First-principles data

formula; space group; system; method; Seebeck coefficient α for a doping density of 1e+18/cm³ at 600 K [μV K⁻¹]; Seebeck coefficient α for a doping density of 1e+19/cm³ at 600 K [μV K⁻¹]; Seebeck coefficient α for a doping density of 1e+20/cm³ at 600 K [μV K⁻¹]; Seebeck coefficient α for a doping density of 1e+21/cm³ at 600 K [μV K⁻¹]
Sc2S3; Fddd; electrons; HSE06 + spin-orbit coupling; -607; -409; -218; -66